Calculated properties

crystal, symmetry, theory, photoluminescence (PL) emission energy of divalent manganese from r2SCAN with a Hubbard U correction [eV]
LiMg4Zn2AlO8, I4/mmm, "r²SCAN+U, scaled to measurement", 1.60
CaYIO6, P-31c, "r²SCAN+U, scaled to measurement", 2.33
Rb4Zn3F10, I4/mmm, "r²SCAN+U, scaled to measurement", 2.12
Lu3Mg2GaGe2O12, "I4_1/acd, #142", "r²SCAN+U, scaled to measurement", 1.69
Mg2ZnTeO6, Pna21, "r²SCAN+U, scaled to measurement", 1.52
Mg6HfS8, Fm-3m, "r²SCAN+U, scaled to measurement", 1.82